rhombohedral Cs3PdS2 [R-3c]; r2SCAN+rVV10; saturation magnetic polarisation J_s 0.050 T
hexagonal ordered Sr0.5Ca0.5Cu2Al3 [P6/mmm]; PBEsol; ΔH_f -0.3 eV atom⁻¹
trigonal BiInV2O8 [P-3m1]; r2SCAN shifted to the HSE06 gap; n_∞ 2.07; ε_inf 4.29; refractive index n (λ = 589 nm) 2.14; zero-frequency electronic birefringence Δn(0) 0.090; birefringence value (Δn) at λ = 589 nm 0.079; Abbe number (ν_d) 22
tetragonal CuHg2InS4 [I-4]; HSE06; cell volume per atom 24 Å^3/atom